DFT results

We ran r2SCAN on LaTc2Si2B (space group P4/mmm) and found that its first-neighbor distance r(Tc–B) is 2.12 Å, its first-neighbor distance r(Tc–Si) is 2.53 Å and its first-neighbor distance r(La–B) is 2.70 Å. When BaInSn (space group No. 187) is calculated with r2SCAN, the first-neighbor distance r(In–Sn) is 2.82 Å and the first-neighbor distance r(Ba–In) is 3.82 Å. When Ni21Zn2B20 (space group No. 139) is calculated with r2SCAN, the closest B–B contact distance is 1.76 Å, the first-neighbor distance r(Ni–B) is 1.96 Å and the first-neighbor distance r(Ni–Zn) is 2.43 Å. We ran r2SCAN on Ba2ScNbS6 (space group No. 166) and found that its first-neighbor distance r(Nb–S) is 2.42 Å, its first-neighbor distance r(Sc–S) is 2.48 Å and its first-neighbor distance r(Ba–S) is 3.47 Å. When full-Heusler YPd2Sn is calculated with r2SCAN, the first-neighbor distance r(Pd–Sn) is 2.92 Å and the first-neighbor distance r(Y–Pd) is 2.92 Å. We ran r2SCAN on Zr6MnIr5 (space group No. 65) and found that its first-neighbor distance r(Zr–Ir) is 2.81 Å and its first-neighbor distance r(Zr–Mn) is 2.85 Å. We ran r2SCAN on CuScOTe (space group No. 129) and found that its first-neighbor distance r(Sc–O) is 2.12 Å and its first-neighbor distance r(Cu–Te) is 2.65 Å. When Sr2MgAg4Sn3 (space group P-4m2) is calculated with r2SCAN, the first-neighbor distance r(Ag–Sn) is 2.71 Å, the first-neighbor distance r(Mg–Ag) is 2.79 Å and the first-neighbor distance r(Sr–Sn) is 3.51 Å.